Computed values

## Pd7GeP2 (I4/mmm)
r²SCAN results
electrons per atom (filled shells, Pd 4d): 9.2
band centre from the Fermi level (filled shells, Pd 4d): -3.63 eV
electrons per atom (filled shells, Ge 4s): 1.5
band centre from the Fermi level (filled shells, Ge 4s): -8.88 eV
electrons per atom (filled shells, Ge 4p): 2.6
band centre from the Fermi level (filled shells, Ge 4p): -4.28 eV

## thallium copper protactinium selenide TlCuPaSe4 (P2_1/m, #11)
r2SCAN+rVV10 results
electrons per atom (filled shells, Tl 6s): 1.9
band centre from the Fermi level (filled shells, Tl 6s): -4.91 eV
electrons per atom (filled shells, Tl 6p): 0.9
electrons per atom (filled shells, Cu 3d): 9.6
band centre from the Fermi level (filled shells, Cu 3d): -2.84 eV
electrons per atom (filled shells, Pa 6d): 2.8

## lead ytterbium sulfide PbYb2S4 (Pnma, #62)
r2SCAN+rVV10 results
electrons per atom (filled shells, S 3p): 4.6
band centre from the Fermi level (filled shells, S 3p): -3.42 eV

## lead aluminum iridium oxide PbAlIrO6 (P-31c, #163)
r²SCAN results
electrons per atom (filled shells, Pb 6s): 1.1
band centre from the Fermi level (filled shells, Pb 6s): -7.82 eV
electrons per atom (filled shells, Pb 6p): 0.9
band centre from the Fermi level (filled shells, Pb 6p): -5.15 eV
electrons per atom (filled shells, Al 3p): 0.6
band centre from the Fermi level (filled shells, Al 3p): -5.19 eV